Calculated properties

Ca2PH (P-3m1, trigonal) by PET-MAD-S 1.6 (machine-learned potential) -> unit cell volume 94.93 Å³, number of atoms in the cell 4
MnAl2Pd9 (P-3m1, trigonal) by PBEsol -> volume of the unit cell (12 atoms) 171.2 Å³
Pd3MnS4 (P42/m, tetragonal) by r2SCAN -> cell volume 283.8 Å³, number of formula units Z 2, volume per atom 17.74 Å³
Pd2HfF8 (C2/m, monoclinic) by r2SCAN -> unit-cell volume (Z = 2) 307.6 Å³, volume per atom 13.98 Å³
NaCd2OsO6 (P21/c, monoclinic) by r2SCAN -> unit-cell volume (20 atoms) 248.8 Å³
KLi2Sb (Pmmn) by r2SCAN -> cell volume V 220.6 Å³, number of atoms in the cell 8
MoRe2B4C (P3m1, trigonal) by r2SCAN -> conventional cell volume 75.20 Å³, number of atoms in the cell 8, volume per atom 9.400 Å³
CaNi2PdZn2 (P-3m1, trigonal) by PBEsol -> unit cell volume 93.48 Å³, number of formula units Z 1
Mg3Zr2Ga3 (Pmmm, orthorhombic) by r2SCAN -> unit cell volume (8 atoms) 148.8 Å³
LiBiGe3Te5 (R3m) by r²SCAN+rVV10 -> volume of the conventional unit cell (hexagonal axes) 837.6 Å³, number of atoms in the cell 30, volume per atom 27.92 Å³
Sb2Se2S (R3m, rhombohedral) by vdW-DF-cx -> volume of the conventional unit cell (hexagonal axes) 391.8 Å³, number of formula units Z 3
KMgSb (P4/nmm, tetragonal) by r²SCAN+rVV10 -> conventional cell volume (6 atoms) 187.9 Å³, volume per atom 31.32 Å³
BiMn2SnO6 (P1) by r²SCAN+U -> volume of the conventional unit cell (Z = 1) 126.1 Å³
V2Ru (P-3m1, trigonal) by PET-OMat-S (machine-learned potential) -> conventional cell volume 80.54 Å³, number of formula units Z 2
ordered Si0.5Ge0.125Sn0.375 (Cm, monoclinic) by vdW-DF2 -> unit cell volume 452.7 Å³, number of atoms in the cell 16
Ga2Al2BAs5 (R3m, rhombohedral) by PBEsol -> unit cell volume (hexagonal axes, Z = 3) 629.9 Å³